| Formula | Space group | Method | Unsigned quadrupole coupling constant (QCC) of Cu [MHz] | Highest nuclear quadrupole resonance frequency of copper [MHz] | Electric field gradient V_zz at Zn [×10²¹ V/m²] | EFG asymmetry (Zn) | Unsigned quadrupole coupling constant (QCC) of Zn [MHz] | Highest nuclear quadrupole resonance frequency of zinc [MHz] |
|---|---|---|---|---|---|---|---|---|
| Ni₃Cu₃Zn | #176 | r²SCAN | 6.76 | 3.86 | 1.25 | 0.05 | 3.68 | 1.10 |